r2SCAN predicts that tetragonal perovskite TiSnO₃ [P4mm] (remark: signs depend on the cell's orientation) has a piezoelectric strain coefficient (d15) of -175 pC/N, a piezoelectric strain coefficient (d31) of 1.7 pC/N and a piezoelectric strain coefficient (d33) of -32.2 pC/N.
r2SCAN predicts that Sr5Ca3Si4 [Pm] (remark: signs depend on the cell's orientation) has a piezoelectric strain coefficient (d31) of -0.2 pC/N, a piezoelectric strain coefficient (d32) of -2.9 pC/N, a piezoelectric strain coefficient (d33) of 3.3 pC/N and a piezoelectric strain coefficient (d35) of 5.5 pC/N.
r2SCAN+U and HSE06 predicts that Fe1 O24 P6 V3 [R3] (remark: signs depend on the cell's orientation) has a piezoelectric strain coefficient (d11) of -0.7 pC/N, a piezoelectric strain coefficient (d14) of 6.1 pC/N, a piezoelectric strain coefficient (d15) of 6.2 pC/N, a piezoelectric strain coefficient (d22) of 1.5 pC/N, a piezoelectric strain coefficient (d31) of 2.8 pC/N and a piezoelectric strain coefficient (d33) of -2.6 pC/N.
PBEsol+U gives MgMnTi(PO4)3 [Cc] (remark: signs depend on the cell's orientation) a piezoelectric strain coefficient (d31) of 1.0 pC/N, a piezoelectric strain coefficient (d32) of -1.0 pC/N, a piezoelectric strain coefficient (d33) of 1.0 pC/N and a piezoelectric strain coefficient (d35) of -0.9 pC/N.
r2SCAN+U+rVV10 and HSE06 gives F19 O5 V6 [Cm] (remark: signs depend on the cell's orientation) a piezoelectric strain coefficient (d11) of -4.0 pC/N, a piezoelectric strain coefficient (d12) of 8.4 pC/N, a piezoelectric strain coefficient (d13) of -8.9 pC/N, a piezoelectric strain coefficient (d15) of 63.6 pC/N, a piezoelectric strain coefficient (d24) of -2.7 pC/N and a piezoelectric strain coefficient (d26) of 0.6 pC/N.
r2SCAN gives Ag4CdGe2S7 [Cc] (remark: signs depend on the cell's orientation) a piezoelectric strain coefficient (d11) of -1.4 pC/N, a piezoelectric strain coefficient (d12) of -7.6 pC/N, a piezoelectric strain coefficient (d13) of 7.0 pC/N, a piezoelectric strain coefficient (d15) of 7.2 pC/N, a piezoelectric strain coefficient (d24) of -10.0 pC/N and a piezoelectric strain coefficient (d26) of -11.3 pC/N.
r2SCAN predicts that Ba3 F2 N2 Sr1 [Cm] (remark: signs depend on the cell's orientation) has a piezoelectric strain coefficient (d31) of -19.6 pC/N, a piezoelectric strain coefficient (d32) of -11.4 pC/N, a piezoelectric strain coefficient (d33) of 34.7 pC/N and a piezoelectric strain coefficient (d35) of 95.3 pC/N.
r2SCAN+rVV10 and r2SCAN predicts that InAlSeS2 [Cmc21] (remark: signs depend on the cell's orientation) has a piezoelectric strain coefficient (d15) of 4.5 pC/N, a piezoelectric strain coefficient (d24) of 8.6 pC/N, a piezoelectric strain coefficient (d31) of 1.0 pC/N, a piezoelectric strain coefficient (d32) of 2.1 pC/N and a piezoelectric strain coefficient (d33) of -2.6 pC/N.
r2SCAN+U and HSE06 gives BaFe2(PO4)2 [P1] (remark: signs depend on the cell's orientation) a piezoelectric strain coefficient (d11) of 1.4 pC/N, a piezoelectric strain coefficient (d12) of -0.8 pC/N, a piezoelectric strain coefficient (d13) of -0.6 pC/N, a piezoelectric strain coefficient (d14) of 2.2 pC/N, a piezoelectric strain coefficient (d15) of 1.2 pC/N and a piezoelectric strain coefficient (d16) of -1.9 pC/N.
r2SCAN gives Ir1 O4 Ta1 [I4₁md] (remark: signs depend on the cell's orientation) a piezoelectric strain coefficient (d15) of -5.6 pC/N, a piezoelectric strain coefficient (d31) of -2.3 pC/N and a piezoelectric strain coefficient (d33) of 6.1 pC/N.
r2SCAN predicts that NaPO₃NH₃ (sodium hydrogen phosphoramidate) [P6₃] (remark: signs depend on the cell's orientation) has a piezoelectric strain coefficient (d14) of -0.4 pC/N, a piezoelectric strain coefficient (d15) of 10.3 pC/N, a piezoelectric strain coefficient (d31) of 0.3 pC/N and a piezoelectric strain coefficient (d33) of 8.8 pC/N.
r2SCAN+rVV10 and r2SCAN gives CaBr₂·6H₂O [P321] (remark: signs depend on the cell's orientation) a piezoelectric strain coefficient (d11) of -0.5 pC/N and a piezoelectric strain coefficient (d14) of 3.0 pC/N.
r2SCAN predicts that Sn2(PO4)Cl [Ama2] (remark: signs depend on the cell's orientation) has a piezoelectric strain coefficient (d15) of 5.4 pC/N, a piezoelectric strain coefficient (d24) of -22.4 pC/N, a piezoelectric strain coefficient (d31) of 9.5 pC/N, a piezoelectric strain coefficient (d32) of -2.6 pC/N and a piezoelectric strain coefficient (d33) of -14.5 pC/N.
r2SCAN gives BaB₄O₇ (barium tetraborate) [Pmn2₁] (remark: signs depend on the cell's orientation) a piezoelectric strain coefficient (d15) of -1.4 pC/N, a piezoelectric strain coefficient (d24) of -0.8 pC/N, a piezoelectric strain coefficient (d31) of -1.2 pC/N, a piezoelectric strain coefficient (d32) of -2.1 pC/N and a piezoelectric strain coefficient (d33) of 1.9 pC/N.